| Crystal | Space group | Theory | Result |
|---|---|---|---|
| orthorhombic AlAgSSe | I2_12_12_1 | r²SCAN | conventional cell volume (Z = 4) 365.1 Å³ |
| P4Te3 | R-3m | LDA | conventional cell volume (hexagonal axes) 455.1 Å³; number of formula units Z 3 |
| β-Ti | - | revPBE | conventional cell volume 35.20 Å³; number of atoms in the cell 2 |
| hcp Er | - | PBE+D3 | conventional cell volume 59.30 Å³; number of atoms in the cell 2; volume per atom 29.65 Å³ |
| Mg2Pd2Al | Immm | MACE-MPA-0 (machine-learned potential) | conventional cell volume (10 atoms) 177.2 Å³; volume per atom 17.72 Å³ |
| tetragonal Co4HfGe6 | I-42m | PET-OMat-S (machine-learned potential) | conventional cell volume (22 atoms) 330.4 Å³ |
| tetragonal Co2RhHf3 | P4/mmm | r²SCAN | conventional cell volume 98.28 Å³; number of atoms in the cell 6 |
| monoclinic HfIn2SiO7 | Cm | PBEsol | conventional cell volume 297.5 Å³; number of formula units Z 2 |